orthorhombic La2Au3In5 in Cmc2_1, #36 by r2SCAN, harmonic, at constant volume => harmonic heat capacity CV at 298 K (r2SCAN) 245 J/(mol K)
rhombohedral SrCa2Pt7B2 in R-3m, #166 by r²SCAN => energy above the ground-state hull 17 meV per atom, cohesive energy 5.72 eV atom⁻¹, electronic density of states at the Fermi level N(EF) 0.20 per eV per atom, unrenormalized Sommerfeld coefficient γ0 5.5 mJ/(mol K²), calculated density 12.81 g/cm^3, formation energy with SOC -0.851 eV atom⁻¹
orthorhombic Ca3RuCu2 in Cmcm, #63 by PET-MAD, harmonic, on a structure that the potential relaxed and DFT didn't => upper edge divided by lower edge of the lowest-frequency gap in the phonon spectrum computed with a machine-learning force field (1 without a gap) 1.03, zero-point energy from a machine-learned potential 26.6 meV per atom, vibrational entropy at 298 K from a machine-learning potential 219.6 J/(mol K)
orthorhombic Ti5AuSn3 in Ima2, #46 by r²SCAN => energy above the ground-state hull 5 meV per atom, cohesive energy 4.48 eV atom⁻¹, electronic density of states at the Fermi level N(EF) 0.68 per eV per atom, unrenormalized Sommerfeld coefficient γ0 14.40 mJ/(mol K²), calculated density 7.85 g/cm^3, formation energy with SOC -0.415 eV atom⁻¹
tetragonal BaYCuFeO5 in P4mm, #99 by r2SCAN+U => molar heat capacity at constant volume at 50 K 31.5 J/(mol K), molar heat capacity at constant volume at 100 K 85.5 J/(mol K), molar heat capacity at constant volume at 200 K 153.9 J/(mol K), molar heat capacity at constant volume at 298 K 185.4 J/(mol K), molar heat capacity at constant volume at 600 K 213.3 J/(mol K), molar heat capacity at constant volume at 1000 K 220.5 J/(mol K)
orthorhombic Zr3Tc in Immm, #71 by r2SCAN, harmonic, at constant volume => harmonic heat capacity CV at 298 K (r2SCAN) 95.6 J/(mol K)
trigonal RhIr2 in P-3m1, #164 by PBEsol+DMFT => Sommerfeld constant 7.200 mJ/(mol K²)
Ta4Ni2N in Fd-3m by r²SCAN => molar heat capacity at constant volume at 50 K 40.6 J/(mol K), molar heat capacity at constant volume at 100 K 98.0 J/(mol K), molar heat capacity at constant volume at 200 K 139.3 J/(mol K), molar heat capacity at constant volume at 298 K 154.7 J/(mol K), molar heat capacity at constant volume at 600 K 168.7 J/(mol K), molar heat capacity at constant volume at 1000 K 172.2 J/(mol K)
trigonal NbSeS in P3m1, #156, superlattice period 1 + 1 by PBEsol+DMFT => Sommerfeld constant 5.187 mJ/(mol K²)
orthorhombic LaYTiO5 in Pnma, #62 by PET-MAD, harmonic, on a structure that the potential relaxed and DFT didn't => upper edge divided by lower edge of the lowest-frequency gap in the phonon spectrum computed with a machine-learning force field (1 without a gap) 1.07, zero-point energy from a machine-learned potential 60.8 meV per atom, vibrational entropy at 298 K from a machine-learning potential 166.4 J/(mol K)
monoclinic La2MgVO6 in P2_1/c, #14 by r2SCAN+U => vib. entropy (50 K) 14 J/(mol K), vib. entropy (100 K) 51 J/(mol K), vib. entropy (200 K) 134 J/(mol K), vib. entropy (298 K) 206 J/(mol K), vib. entropy (600 K) 358 J/(mol K), vib. entropy (1000 K) 481 J/(mol K)
rhombohedral ordered Hf0.5Ti0.5N in R-3m, #166, (11-20) surface, 4.6 Å thin film by PBEsol+DMFT => Sommerfeld constant 3.042 mJ/(mol K²)
LaMg5P4 in P-3m1 by r²SCAN => energy above the ground-state hull 20 meV per atom, cohesive energy 3.57 eV atom⁻¹, electronic density of states at the Fermi level N(EF) 0.15 per eV per atom, unrenormalized Sommerfeld coefficient γ0 3.5 mJ/(mol K²), calculated density 3.06 g/cm^3
trigonal RuCo3Ni2 in P3m1, #156 by PBEsol+DMFT => Sommerfeld constant 69.90 mJ/(mol K²)
orthorhombic La4RhAg3 in Pmm2, #25 by PBEsol+DMFT => Sommerfeld constant 15.192 mJ/(mol K²)
tetragonal La2Rh3PdGa4 in P-4m2, #115 by r²SCAN => energy above the ground-state hull 29 meV per atom, cohesive energy 4.83 eV atom⁻¹, electronic density of states at the Fermi level N(EF) 0.55 per eV per atom, unrenormalized Sommerfeld coefficient γ0 12.9 mJ/(mol K²), calculated density 8.52 g/cm^3
monoclinic Ni2AgS4 in P2/m, #10, at the lattice parameters of Pt2AgS4 by PBEsol+DMFT => Sommerfeld constant 5.544 mJ/(mol K²)
orthorhombic Ba2Sr2Fe4O11 in Cmmm, #65 by r2SCAN+U => molar heat capacity at constant volume at 50 K 61 J/(mol K), molar heat capacity at constant volume at 100 K 182 J/(mol K), molar heat capacity at constant volume at 200 K 336 J/(mol K), molar heat capacity at constant volume at 298 K 399 J/(mol K), molar heat capacity at constant volume at 600 K 452 J/(mol K), molar heat capacity at constant volume at 1000 K 466 J/(mol K)
rhombohedral K3Cu3P2 in R-3m, #166 by r²SCAN => vib. entropy (50 K) 45.6 J/(mol K), vib. entropy (100 K) 120.8 J/(mol K), vib. entropy (200 K) 230.4 J/(mol K), vib. entropy (298 K) 303.2 J/(mol K), vib. entropy (600 K) 438.4 J/(mol K), vib. entropy (1000 K) 539.2 J/(mol K)
tetragonal Sr2Ni4SnAs3 in P-4m2, #115 by r²SCAN => energy above the ground-state hull 79 meV per atom, cohesive energy 4.02 eV atom⁻¹, electronic density of states at the Fermi level N(EF) 0.58 per eV per atom, unrenormalized Sommerfeld coefficient γ0 13.7 mJ/(mol K²), calculated density 6.98 g/cm^3, formation energy with SOC -0.611 eV atom⁻¹
orthorhombic CaMnSb3 in Pbcm, #57 by r²SCAN => energy above the ground-state hull 61 meV per atom, cohesive energy 3.09 eV atom⁻¹, electronic density of states at the Fermi level N(EF) 0.23 per eV per atom, unrenormalized Sommerfeld coefficient γ0 2.65 mJ/(mol K²), calculated density 5.93 g/cm^3, formation energy with SOC -0.496 eV atom⁻¹
MoSi2-type Ti2Pd in I4/mmm, #139 by PET-OMAD-S (machine-learned potential) => lowest zone-centre optic mode frequency (negative when imaginary) 157.3 1/cm, average linear thermal expansion coefficient at 300 K 11.77 10⁻⁶/K, mode-averaged Grüneisen parameter at T = 300 K 1.925, molar heat capacity at constant pressure and 300 K 71.04 J/(mol K), entropy (298.15 K) 95.16 J/(mol K)
orthorhombic CaPd2AsP3 in Imm2, #44, biaxial ε∥ = -1.2%, (001) plane by PBEsol+DMFT => Sommerfeld constant 1.540 mJ/(mol K²)
rhombohedral PdNiO2 in R-3m, #166 by PBEsol+DMFT => Sommerfeld constant 26.472 mJ/(mol K²)